When Zr6NiBi2 (space group P-62m) is calculated with DFT (r2SCAN), the conventional cell volume is 199.4 Å³ and the number of atoms in the cell is 9.

We ran rSCAN on trigonal Ge$_{6}$SSe$_{4}$Te (space group P3m1) and found that its conventional cell volume is 286.1 Å³ and its number of formula units Z is 1.